r²SCAN gives AlIn$_{3}$N$_{3}$As (space group Pm) (biaxially strained by -2.4% in the (100) plane) an energy relative to the unstrained cell of 15.25 meV/atom and a mean in-plane stress, positive in tension of -6.055 GPa.